Calculated properties

When AgCuF₅ (space group P1̄) is calculated with DFT (r2SCAN) (remark: has imaginary modes; without LO-TO splitting), the highest-frequency Γ mode without LO–TO splitting is 558 cm^-1.

When Cd₄Hg₂S₄TeSe (space group P1) is calculated with DFT (r2SCAN) (remark: without LO-TO splitting), the highest-frequency Γ mode without LO–TO splitting is 281 cm^-1.

We ran LDA+U on K₂TiTeO₆ (space group Fm3̄m) (remark: without LO-TO splitting) and found that its highest-frequency Γ mode without LO–TO splitting is 842 cm^-1.

When Ag9Pt (space group P4/mmm) is calculated with PET-OMat-S (machine-learned potential) (remark: without LO-TO splitting), the highest-frequency Γ mode without LO–TO splitting is 168 cm^-1.

We ran DFT (LDA) on Ca12Al14O33 (space group I-4) (remark: without LO-TO splitting) and found that its highest-frequency Γ mode without LO–TO splitting is 937 cm^-1.

We ran DFT (PBEsol) on KMgRhCl6 (space group P312) (remark: without LO-TO splitting) and found that its highest-frequency Γ mode without LO–TO splitting is 340 cm^-1.

We ran hybrid DFT (HSE06) on CsRbSn2F6 (space group Amm2) (remark: without LO-TO splitting) and found that its highest-frequency Γ mode without LO–TO splitting is 492 cm^-1.

When Ni3In2Se2 (space group R-3m) (-0.75% biaxial strain in the (11-20) plane) is calculated with DFT (r2SCAN) (remark: without LO-TO splitting), the highest-frequency Γ mode without LO–TO splitting is 338 cm^-1.

When In₂AlGaN₃As (space group Cm) is calculated with PET-MAD-S 1.6 (machine-learned potential) (remark: without LO-TO splitting), the highest-frequency Γ mode without LO–TO splitting is 598 cm^-1.

We ran SevenNet-0 (machine-learned potential) on NaScS2O8 (space group P-3m1) (remark: without LO-TO splitting) and found that its highest-frequency Γ mode without LO–TO splitting is 1229 cm^-1.

We ran hybrid DFT (HSE06) on Nb₂Co₃Cu (space group R3̄m) (remark: doubtful: the cells may be in different spin or electronic states, so their differences needn't come from the stated change; without LO-TO splitting) and found that its highest-frequency Γ mode without LO–TO splitting is 406 cm^-1.

When ordered Ga₀.₅Al₀.₅P (space group Cm) is calculated with DFT (r2SCAN) (remark: without LO-TO splitting), the highest-frequency Γ mode without LO–TO splitting is 440 cm^-1.